DFT results

formula; space group; method; result
NiPt4Au; #123; r2SCAN; "V_zz at the Ni nucleus 3.02 ×10²¹ V/m²; Ni-site field-gradient asymmetry parameter 0.00; absolute value of the nuclear quadrupole coupling constant of nickel 11.8 MHz; highest-frequency Ni NQR line 5.91 MHz"
Tl3BSe3; #11; r2SCAN+rVV10; "shear modulus 7.3 GPa; Young's modulus 19.8 GPa; Poisson ratio 0.35; volumetric mass density 7.53 g/cm3; bulk modulus 21.8 GPa; universal anisotropy factor A_U 1.4"